1. Cd₂P₃Cl [C2/c, #15], at 600 kelvin: r2SCAN frequency at 50% cumulative lattice thermal conductivity 33 cm-1, frequency at 90% cumulative lattice thermal conductivity 185 cm-1
2. C₈H₁₀Cl₂N₆Zn [C2/c, #15]: HSE06 calculated min. direct gap 4.10 eV, calculated band gap with SOC 3.93 eV
3. CaScAg₄ [Cmmm, #65]: r2SCAN resistivity–mean free path product along the worst axis 15.4 ×10⁻¹⁶ Ω m²
4. C40 TaGe₂ (0001)/β-TeO₃ (0001) interface: r²SCAN+rVV10 with HSE06 band edges (remark: this method failed a lab check: a barrier's change between two metals on one substrate) n-type Schottky barrier -0.29 eV, p-type Schottky barrier 3.43 eV
5. CuTe₃ [R3̄m, #166]: r²SCAN+rVV10 resistivity–mean free path product along the worst axis 12.8 ×10⁻¹⁶ Ω m²
6. Ti₂MoTc₃ [P4/mmm, #123]: r2SCAN interband ε2 at 0.5 eV 35, interband ε2 at 0.75 eV 33, interband ε2 at 1 eV 34, interband ε2 at 1.25 eV 32, interband ε2 at 1.5 eV 47, interband ε2 at 2 eV 31
7. YCu3Pd4O12 [Im-3]: r²SCAN+U g(EF) 0.24 per eV per atom
8. C₈H₂₀NiO₈ [P1̄, #2]: r²SCAN+rVV10 electron effective mass along the a axis 36 m₀